Computed values

We ran PET-MAD-S 1.6 (machine-learned potential) on the orthorhombic Mg<sub>2</sub>ZnS<sub>2</sub>Se (110) surface (Cmc2<sub>1</sub>) (12.0-Å-thick slab) and found that its surface energy is 0.50 J/m².

When monoclinic Zr<sub>6</sub>TiIn<sub>5</sub> (P2/m) is calculated with r2SCAN meta-GGA, the net magnetization is 0.00 μB/atom.

We ran r2SCAN meta-GGA on rhombohedral SrThN<sub>2</sub> (R-3m) and found that its E<sub>f</sub> is -1.53 eV per atom.

When AgMgIrCl6 (P-31c) is calculated with r2SCAN meta-GGA, the V<sub>zz</sub> at the Cl nucleus is 18.0 ×10²¹ V/m², the electric field gradient asymmetry η at the chlorine nucleus is 0.67, the Cl NQCC (absolute value) is 35.6 MHz and the maximum chlorine nuclear quadrupole resonance (NQR) frequency is 19.1 MHz.

When Rh(001) on WO3(001) (monoclinic tungsten trioxide structure) is calculated with r2SCAN+rVV10 with HSE06 band edges, the n-type Schottky barrier height is 0.29 eV.

We ran r2SCAN+rVV10 with HSE06 band edges on N substituting for Se in monoclinic Cd<sub>3</sub>Te<sub>2</sub>Se (Cc) (growth conditions giving the lowest defect formation energy) and found that its midgap formation energy is 2.75 eV.

We ran r2SCAN meta-GGA on a neutral Ca vacancy in Ca3Sc2Ge3O12 (Ia-3d) (Ca-rich) and found that its change in total magnetization is 0.0 μ_B.

We ran r2SCAN+U on tetragonal Sr<sub>2</sub>MnO<sub>3</sub>F (P4/nmm) and found that its stiffness matrix element C<sub>11</sub> is 221 GPa, its stiffness matrix element C<sub>12</sub> is 84.2 GPa, its stiffness matrix element C<sub>13</sub> is 64.4 GPa, its stiffness matrix element C<sub>33</sub> is 186 GPa, its stiffness matrix element C<sub>44</sub> is 44.3 GPa and its stiffness matrix element C<sub>66</sub> is 83.1 GPa.